Computed values

Q: What does r2SCAN give for In (I4/mmm)?
A: The unit cell volume (2 atoms) is 52.60 Å³.

Q: What does r2SCAN+U give for V₂Ni₂O₇ (P2₁/c)?
A: The cell volume is 499.4 Å³ and the number of atoms in the cell is 44.

Task: estimate the PBE result for As₂TaNbO₈ (Pm).
Answer: unit cell volume 159.0 Å³, number of formula units Z 1 and volume per atom 13.25 Å³

Q: What does rev-vdW-DF2 give for 2H-MoTe₂?
A: The unit cell volume (Z = 2) is 152.1 Å³ and the volume per atom is 25.34 Å³.

Task: estimate the PBEsol result for HgCd₃Mg₂Se₆ (P3m1).
Answer: volume of the conventional unit cell (Z = 1) 330.9 Å³

Q: What does PBEsol give for zincblende SiGe?
A: The unit cell volume is 170.0 Å³ and the number of formula units Z is 4.

Task: estimate the CHGNet 0.3.0 (machine-learned potential) result for Ga₂Mn₂Si (P3̄m1).
Answer: unit cell volume (Z = 1) 71.90 Å³

Task: estimate the MACE-MPA-0 (machine-learned potential) result for Sn₂InSb₃ (Cm).
Answer: unit cell volume (Z = 4) 893.8 Å³

Q: What does PET-OMat-S (machine-learned potential) give for NiAs-type BaO (P63/mmc)?
A: The unit cell volume is 85.75 Å³ and the number of formula units Z is 2.

Task: estimate the PBEsol result for V₂NiS₄ (C2/m).
Answer: volume of the conventional unit cell 196.5 Å³, number of atoms in the cell 14 and volume per atom 14.04 Å³

Task: estimate the rev-vdW-DF2 result for Ru₂Cl₅Br (Amm2).
Answer: unit cell volume 366.8 Å³ and number of atoms in the cell 16

Task: estimate the PET-OMat-S (machine-learned potential) result for TaNbP2 (Cm).
Answer: volume of the unit cell 256.7 Å³ and number of formula units Z 4

Q: What does PET-OMat-S (machine-learned potential) give for Fe₂YBaO₅ (P4/mmm) (remark: not the ground state)?
A: The conventional cell volume (Z = 1) is 120.1 Å³.

Task: estimate the r2SCAN+rVV10 result for MoBr4 (P2/c).
Answer: unit-cell volume 293.6 Å³, number of atoms in the cell 10 and volume per atom 29.36 Å³

Q: What does revPBE give for TiTa₂N₃ (P6̄)?
A: The unit cell volume is 68.12 Å³ and the number of atoms in the cell is 6.

Q: What does r2SCAN give for LiPtBa₄ (C2/m)?
A: The unit cell volume is 623.6 Å³, the number of formula units Z is 2 and the volume per atom is 51.97 Å³.

Task: estimate the PBEsol result for MgCsCl₃ (P6₃/mmc).
Answer: cell volume V 274.9 Å³ and number of atoms in the cell 10

Task: estimate the r2SCAN+rVV10 result for PaEr₂Rb₂Te₆ (C2/m).
Answer: unit-cell volume (Z = 2) 866.1 Å³

Q: What does r2SCAN give for Mo₂V₃ (R3̄m)?
A: The unit cell volume (hexagonal axes) is 211.8 Å³ and the number of atoms in the cell is 15.

Task: estimate the r2SCAN result for Pt₈Nb (I4/mmm).
Answer: volume of the unit cell (Z = 2) 277.6 Å³

Task: estimate the r2SCAN result for V3Mo2Sn (Cmmm).
Answer: volume of the conventional unit cell (12 atoms) 182.0 Å³

Q: What does PBEsol give for Al₂Mn₃La₃C₂ (P4̄m2)?
A: The unit cell volume (Z = 1) is 191.4 Å³ and the volume per atom is 19.14 Å³.

Q: What does optB86b-vdW give for PdNa₄Se₂S (C2/m)?
A: The cell volume is 351.8 Å³, the number of atoms in the cell is 16 and the volume per atom is 21.99 Å³.

Task: estimate the r2SCAN+rVV10 result for GdPSe₃S (P1̄).
Answer: unit cell volume 313.2 Å³ and number of atoms in the cell 12